First-principles data

Ru2RhPt in P4mm by r²SCAN → ΘD (elastic) 466.4 K